{"compound": "CsK3As2O5", "space_group": "Cm", "method": "r²SCAN", "unit cell volume (Z = 2) [Å³]": 454.3, "volume per atom [Å³]": 20.65}
{"compound": "V2FeGaN", "space_group": "P4/mmm", "method": "PET-OMat-S (machine-learned potential)", "unit cell volume [Å³]": 58.84, "number of atoms in the cell": 5, "volume per atom [Å³]": 11.77}
{"compound": "V8Mo", "space_group": "I4/mmm", "method": "GGA-PBEsol", "unit cell volume (Z = 2) [Å³]": 237.3}
{"compound": "Ag3BrCl2", "space_group": "P-3m1", "method": "r²SCAN", "unit cell volume (6 atoms) [Å³]": 133.6}